Calculated properties

According to LDA, hexagonal MgPbSSe [#187] has a unit cell volume of 178.1 Å³, a number of atoms in the cell of 8 and a volume per atom of 22.26 Å³.
At the PBEsol level, cubic Ca (calcium metal) [#229] shows a conventional cell volume of 80.98 Å³ and a number of atoms in the cell of 2.